At the r²SCAN+rVV10 shifted to the HSE06 gap level, Ba6Si2HBr3 (space group #12) shows a calculated offset of the absorption onset above the band gap of 0.17 eV, a photon energy hν at the 10 per micron onset of direct absorption of 1.30 eV, a coefficient of direct absorption for 589 nm light of 27 per μm and a maximum theoretical PV efficiency for a 0.5-micrometer-thick absorber (direct absorption only) of 11.1 %.

At the LDA level, KSrAs (space group #216) shows an average volume per atom of 33.7 Å3/atom.